## BaTi₆O₁₃ (P1̄)
r2SCAN meta-GGA results
electronic permittivity: 5.63
ionic permittivity: 40.5
refractive index: 2.37
birefringence: 0.085
reflectance below the gap: 0.166
electronic polarisability: 33.3 Å³ per formula unit

## Cu₁₅Ga₄Si (P4/mmm)
r2SCAN meta-GGA results
interband ε2 (3 eV): 6.6
interband ε2 (5 eV): 7.2

## Ga3BN2P2 (P-4m2)
sX-LDA results
calculated smallest direct gap: 0.589 eV

## Pt₂AuIn₂ (P4/mbm)
r2SCAN meta-GGA results
mean Bader charge (Pt): -0.82 e
mean Bader charge (Au): -0.28 e
mean Bader charge (In): 0.96 e

## K2Ni2US4 (C2/m)
r2SCAN meta-GGA results
site moments (Ni): 0.80 μB
site moments (U): -1.68 μB

## MgCd₇Te₈ (F4̄3m), at T = 300 K
r2SCAN+rVV10 results
median free path (heat carriers): 150 nm
median speed (heat carriers): 1.5 km/s
median lifetime (heat carriers): 120 ps

## ZrMnIr (Imma)
r2SCAN meta-GGA results
volume: 16.3 Å³ per atom

## CoNi3Be5 (P3m1)
r2SCAN meta-GGA results
net magnetic moment: 0.00 μB per atom

## monoclinic HfO₂, W replacing Hf
HSE06 hybrid DFT results
transition level above valence band (+2/+1): 2.79 eV
transition level below conduction band (+2/+1): 2.90 eV
transition level above valence band (+1/0): 3.46 eV
transition level below conduction band (+1/0): 2.22 eV
transition level above valence band (0/-1): 4.91 eV
transition level below conduction band (0/-1): 0.78 eV

## BaCu₂SiSe₄ (P3₂21)
r2SCAN meta-GGA results
formation energy: -0.92 eV per atom

## PbCdSTe (R3m)
PET-OMat-S (machine-learned potential) results
shear modulus (Hill average): 15.22 GPa
Young's modulus (Hill average): 41.24 GPa
elastic constant C11: 72.98 GPa
elastic constant C12: 40.29 GPa
elastic constant C13: 35.65 GPa
elastic constant C33: 60.27 GPa

## BiNiSe (P2₁3), (1 0 0) surface
the study of adsorption in HSE06+D4 (starting from r2SCAN's structures) results
adsorption energy of H by HSE06+D4: 0.06 eV
adsorption energy of CO by HSE06+D4: -0.77 eV
adsorption energy of H less that of CO by HSE06+D4: 0.83 eV

## PuSb (P6₃/mmc)
DFT (PBEsol) results
energy relative to the Pm-3m structure: 103.2 meV/atom
Poisson's ratio (Hill average): 0.330
longitudinal speed of sound in a polycrystal: 2.943 km/s
transverse speed of sound in a polycrystal: 1.482 km/s
elastic Debye temperature: 159.3 K

## TiCl₄ (I4̄2m)
HSE06+D3 results
calculated smallest direct gap: 4.917 eV

## BaCuPuSe₃ (Cmcm)
r2SCAN+rVV10 results
distance to the next valence band of its spin: 0.25 eV

## Mg₂CdSe₃ (Cc), Cd on the Se site, 4a site at (0.37, 0.09, 0.12)
r2SCAN+rVV10 with HSE06 band edges results
zero phonon line (hole capture at charge +1): 1.75 eV
relaxation energy (hole capture at charge +1): 0.72 eV
mean phonon energy (hole capture at charge +1): 16 meV
classical barrier to nonradiative capture (hole capture at charge +1): 0.37 eV
emission peak if radiative (hole capture at charge +1): 1.03 eV
emission width at 300 K (hole capture at charge +1): 0.46 eV

## Hf₀.₅₄Y₀.₃₈Al₀.₀₈OxNy glass (N/(N+O) = 0.19)
r2SCAN+rVV10 results
remark: a learned potential made the glass; this method failed its lab check; its conductivities tend to be low
Allen-Feldman thermal conductivity at 300 K: 0.797 W/(m K)
thermal diffusivity at 300 K: 0.337 mm²/s

## Mg₂Al₃TiS₈ (R3̄m)
HSE06 hybrid DFT results
sizes of the largest moments within atomic spheres (Ti): 0.80 μB

## TaP2Se6 (R3)
r2SCAN+rVV10 results
absorption of a small sphere in water (400 to 700 nm): 12 μm²/μm³
absorption of a small sphere in water (700 to 1350 nm): 2.7 μm²/μm³

## K₃MoO₃(PO₄) (C2/m)
r2SCAN shifted to the HSE06 gap results
refractive index at long wavelengths: 1.74
electronic permittivity: 3.02
refractive index at 589 nm: 1.77
birefringence at long wavelengths: 0.088
birefringence at 589 nm: 0.097
Abbe number: 35

## Ba₂SrTeO₆ (R3̄), vanadium replacing Te
r2SCAN with HSE06 band edges results
remark: further charges may be stable
unpaired electrons (charge +1): 0.00
unpaired electrons (charge -1): 0.00
unpaired electrons (charge -2): 1

## Pb2TiO3(TeO3) (R3)
HSE06 hybrid DFT results
net magnetic moment: 0.00 μB per atom

## Co2MnGe (Fm-3m), Ge 3d core level, reference: germanium, in space group 227
r2SCAN meta-GGA results
binding energy from the Fermi level: 28.83 eV
binding energy shift: -0.53 eV
initial state part of the shift: -0.26 eV
screening part of the shift: -0.28 eV

## Zn₅Ga₃ (I4̄m2)
r2SCAN meta-GGA results
volume: 15.4 Å³ per atom

## TeS2 (C2), sheet, 2 layers
r2SCAN+D3(BJ) results
cleavage energy: 0.30 J/m²

## zircon-type YPO₄
r2SCAN meta-GGA results
elastic constant (C11): 276 GPa
elastic constant (C12): 30.8 GPa
elastic constant (C13): 99.4 GPa
elastic constant (C33): 376 GPa
elastic constant (C44): 77.1 GPa
elastic constant (C66): 17.6 GPa

## Ba₄Pd₃NbO₁₂ (R3̄m)
r2SCAN meta-GGA results
density: 6.78 g/cm³

## La5Cr5O14 (C2/c), (251) surface
r2SCAN+U results
surface ionization energy: 3.57 eV

## Sc₄Co₂Cu (R3̄m)
DFT (PBEsol) results
density of states within about 0.2 eV of the Fermi level: 0.715 states/eV per atom

## BaAu₄As₃ (P4/mmm)
r2SCAN meta-GGA results
nearest neighbours (As–As): 2.55 Å
nearest neighbours (Au–As): 2.68 Å
nearest neighbours (Ba–Au): 3.48 Å

## BaMnPoO₆ (P312)
r2SCAN meta-GGA results
hole mass (in the ab plane): 22 m_e
hole mass (along c): 17 m_e

## AgAuSb4 (P2/m)
r2SCAN+rVV10 results
reflectance (450 nm): 84 %
reflectance (550 nm): 82 %
reflectance (633 nm): 81 %
reflectance (650 nm): 81 %